Task: estimate the DFT (LDA) result for Ca2MgPAs (space group Cmc21).
Answer: ΔEf -1.1 eV per atom

Q: What does DFT (r2SCAN) give for ZrPtSi3 (space group P2/m)?
A: The ΔEf is -0.7 eV per atom.